Formula; Space group; Case; Theory; Result
indium chromium oxide (InCrO₂); C2/m, #12; -; PBEsol+DMFT; "largest persistent d-electron local moment in the paramagnet 2.922 μ_B; maximum equal-time d-shell moment 3.064 μ_B"
Sr₂Cr₃As₂O₂; I-4m2, #119; -1% biaxial strain in the (001) plane; PBEsol+DMFT; "largest persistent d-electron local moment in the paramagnet 3.671 μ_B; maximum equal-time d-shell moment 3.804 μ_B"
palladium platinum bismuth oxide (PdPtBi₂O₈); P2/m, #10; +0.5% biaxial strain in the (100) plane; PBEsol+DMFT; "largest persistent d-electron local moment in the paramagnet 0.240 μ_B; maximum equal-time d-shell moment 1.147 μ_B; mass enhancement m*/m 1.140"
calcium iridium rhodium nitride (Ca₂IrRhN₂); Pmmm, #47; -; PBEsol+DMFT; "largest persistent d-electron local moment in the paramagnet 0.090 μ_B; maximum equal-time d-shell moment 1.204 μ_B; mass enhancement m*/m 1.060"
tantalum titanium germanide (Ta₃Ti₃Ge₂); R32, #155; 1 + 1 superlattice; PBEsol+DMFT; "largest persistent d-electron local moment in the paramagnet 0.243 μ_B; maximum equal-time d-shell moment 1.625 μ_B; mass enhancement m*/m 1.144"
L21 Co₂FeAl; -; +1.5% uniaxial strain along [111]; PBEsol+DMFT; "largest persistent d-electron local moment in the paramagnet 2.572 μ_B; maximum equal-time d-shell moment 2.782 μ_B"
V₅Fe intermetallic; Cmmm, #65; -; PBEsol+DMFT; "largest persistent d-electron local moment in the paramagnet 0.208 μ_B; maximum equal-time d-shell moment 1.888 μ_B; mass enhancement m*/m 1.295"
FeSn₂ intermetallic; I4/mcm, #140; +1.5% shear strain between [100] and [001]; PBEsol+DMFT; "largest persistent d-electron local moment in the paramagnet 1.186 μ_B; maximum equal-time d-shell moment 2.006 μ_B; mass enhancement m*/m 3.195"
niobium vanadium telluride (NbVTe₄); P-3m1, #164; 3 + 3 superlattice; PBEsol+DMFT; "largest persistent d-electron local moment in the paramagnet 1.107 μ_B; maximum equal-time d-shell moment 2.182 μ_B; mass enhancement m*/m 1.710"
CrPt₆Ga intermetallic; P4/mmm, #123; Pb incorporated on the Ga sublattice (PbGa), 1 in 4; PBEsol+DMFT; "largest persistent d-electron local moment in the paramagnet 3.621 μ_B; maximum equal-time d-shell moment 3.842 μ_B"
ruthenium tungsten nitride (RuW₂N₃); R32, #155; -; PBEsol+DMFT; "largest persistent d-electron local moment in the paramagnet 0.148 μ_B; maximum equal-time d-shell moment 1.590 μ_B; mass enhancement m*/m 1.085"
CoRu₂ intermetallic; Cmcm, #63; on the lattice of CoNi2; PBEsol+DMFT; "largest persistent d-electron local moment in the paramagnet 0.160 μ_B; maximum equal-time d-shell moment 1.525 μ_B; mass enhancement m*/m 1.272"